DFT results

formula  symmetry  theory  highest phonon energy [meV]
3R-CaGe2  R-3m  r2SCAN meta-GGA  32
B2 YZn  Pm-3m  r2SCAN meta-GGA  22
FeAl3Si2  Pbcn  r2SCAN meta-GGA  61
Ge₄LaRh₆  P-6m2, #187  r2SCAN meta-GGA  32
TaW₃  P2/m, #10  r2SCAN meta-GGA  28
AgHf  P4/nmm, #129  PBEsol + spin-orbit coupling  21